DFT results

crystal; space group; functional; result
PtTe5; P2/m; r2SCAN meta-GGA; "volume of the conventional unit cell 180.9 Å³; number of atoms in the cell 6; volume per atom 30.15 Å³"
Bi(BF4)F2; P1; r2SCAN meta-GGA; "volume of the conventional unit cell 105.4 Å³; number of formula units Z 1; volume per atom 13.18 Å³"
trigonal MgCd2ZnSe4; P3m1, no. 156; DFT-LDA; "volume of the conventional unit cell 201.1 Å³; number of formula units Z 1; volume per atom 25.13 Å³"
GeS; Cmcm; HSE06+D3(BJ); volume of the conventional unit cell (Z = 4) 184.7 Å³
tetragonal CuO (copper monoxide); P42/mmc, no. 131; r2SCAN meta-GGA; volume of the conventional unit cell (Z = 2) 43.16 Å³
orthorhombic HfSiO4 (hafnium(IV) silicate); Cmmm, no. 65; MACE-MPA-0 (machine-learned potential); "volume of the conventional unit cell 122.3 Å³; number of formula units Z 2; volume per atom 10.19 Å³"
orthorhombic La6LuY2Ir; Cmcm, no. 63; r2SCAN meta-GGA; "volume of the conventional unit cell 1371 Å³; number of formula units Z 4"
cubic MnIrPd6; Fm-3m, no. 225; r2SCAN meta-GGA; volume of the conventional unit cell (32 atoms) 472.3 Å³
1T-platinum(IV) selenide; P-3m1, no. 164; rVV10; "volume of the conventional unit cell (Z = 1) 65.31 Å³; volume per atom 21.77 Å³"
tetragonal Sr4Bi2O; I4/mmm, no. 139; r2SCAN+rVV10; "volume of the conventional unit cell 436.1 Å³; number of atoms in the cell 14"
tetragonal TiTaAl6; P4/mmm, no. 123; EAM (force field); "volume of the conventional unit cell 134.3 Å³; number of formula units Z 1; volume per atom 16.79 Å³"
monoclinic HgSe (mercury(II) selenide); Cm, no. 8; PET-OMat-S+D3(BJ) (machine-learned potential); "volume of the conventional unit cell 354.6 Å³; number of atoms in the cell 12"
monoclinic TiTa2IrCo8; Cm, no. 8; PET-OMat-S (machine-learned potential); "volume of the conventional unit cell 293.9 Å³; number of formula units Z 2; volume per atom 12.25 Å³"
TaSi3C4; R3m; OFR2; "volume of the conventional unit cell (hexagonal axes) 272.8 Å³; number of formula units Z 3"
tetragonal SrAl2S4 (strontium thioaluminate); I-4, no. 82; r2SCAN meta-GGA; "volume of the conventional unit cell 341.0 Å³; number of formula units Z 2"
ScInN2; I41/amd; DFT (PBEsol); "volume of the conventional unit cell (16 atoms) 189.7 Å³; volume per atom 11.85 Å³"
hexagonal Zr3Co3GaGe2; P-62m, no. 189; r2SCAN meta-GGA; volume of the conventional unit cell (Z = 1) 142.0 Å³
Lu2PdAg; P4/mmm; rev-vdW-DF2; "volume of the conventional unit cell 83.87 Å³; number of atoms in the cell 4"
TaIr5Zn2; I4/mmm; r2SCAN meta-GGA; "volume of the conventional unit cell 227.8 Å³; number of atoms in the cell 16"
orthorhombic Sc3RhNi2Ge3; Amm2, no. 38; r2SCAN meta-GGA; "volume of the conventional unit cell 283.1 Å³; number of formula units Z 2; volume per atom 15.73 Å³"
tetragonal Ba2MgTe2F2; P-4m2, no. 115; SevenNet-0 (machine-learned potential); volume of the conventional unit cell (7 atoms) 202.5 Å³
TiMo3; P2/m; SevenNet-l3i5 (machine-learned potential); "volume of the conventional unit cell (Z = 1) 63.19 Å³; volume per atom 15.80 Å³"
trigonal HfSnS2Se2; P3m1, no. 156; rev-vdW-DF2; "volume of the conventional unit cell 146.6 Å³; number of atoms in the cell 6"
orthorhombic Pb3(B3O7)(NO3); Pnma, no. 62; DFT (PBE); volume of the conventional unit cell (Z = 4) 992.8 Å³
hexagonal ErPtSn; P-62m, no. 189; r2SCAN meta-GGA; "volume of the conventional unit cell 190.3 Å³; number of atoms in the cell 9"
tetragonal Ta3Mo3N4; P4mm, no. 99; r2SCAN meta-GGA; "volume of the conventional unit cell 115.8 Å³; number of formula units Z 1"
orthorhombic EuGe4Si2; Cmcm, no. 63; PBE+U; "volume of the conventional unit cell 604.5 Å³; number of formula units Z 4; volume per atom 21.59 Å³"
rhombohedral Pb5SeTe4; R-3m, no. 166; DFT (PBEsol); volume of the conventional unit cell (hexagonal axes, 30 atoms) 970.8 Å³
trigonal BaMgNa2V2O8; P-3, no. 147; SCAN+rVV10; "volume of the conventional unit cell 182.5 Å³; number of formula units Z 1"
monoclinic CuGaW2O8; P2, no. 3; DFT (PBEsol); volume of the conventional unit cell (12 atoms) 128.1 Å³
orthorhombic Al3GaN2As2; Cmm2, no. 35; HISS; volume of the conventional unit cell (16 atoms) 249.6 Å³
Ti2Ge; Fmmm; r2SCAN meta-GGA; "volume of the conventional unit cell 387.7 Å³; number of formula units Z 8; volume per atom 16.16 Å³"